Computed values

MoW2Mn6Si3 (C2/m) by SCAN (remark: doubtful: it includes the strain energy of another functional's geometry) → formation energy referenced to the P4/mmm phases of WMn2Si and MoMn2Si -0.076 meV/atom
EuMg5Bi2Sb2 (P-3m1) by HSE06 hybrid DFT → computed minimum direct band gap 0.92 eV